First-principles data

Within r²SCAN+rVV10, orthorhombic Zn4Te3S in Pmn21 is found to have a total spin moment of 0.00 μB per formula unit.
Within r²SCAN+rVV10, thoreaulite (SnTa2O6) is found to have a net magnetic moment of 0.00 μB per formula unit.
L10 MnPd was studied in r2SCAN, where its total magnetic moment per formula unit equals 0.00 μ_B.
Within r²SCAN+rVV10, monoclinic VSbTe4 in C2/m is found to have a net magnetic moment of 1.49 μB per formula unit.